DFT results

r2SCAN+U gives BaCaFe4O8 (P-31m, No. 162) a heat capacity per unit mass at constant volume and 298 K of 0.517 J g⁻¹ K⁻¹.